Simulation summary

InPt (space group C2/m, No. 12), (313̄)-oriented surface, In-terminated, with In and Pt₅In beneath; r2SCAN; outer atoms move out from slab middle (In) 0.04 Å
TaNiO₄ (space group I4₁md, No. 109); HSE06; theoretical band gap 2.07 eV
Cs₂ZrI₆O₁₈ (space group R3̄, No. 148); r2SCAN; strongest infrared line 667 cm-1; strongest infrared line's intensity 9414 km/mol; total infrared intensity 20667 km/mol; highest polar longitudinal frequency 836 cm-1
Zn₃CaS₄ (space group Amm2, No. 38); SevenNet-0 (machine-learned potential); lowest optical phonon at the zone centre (negative if imaginary) 62.31 cm⁻¹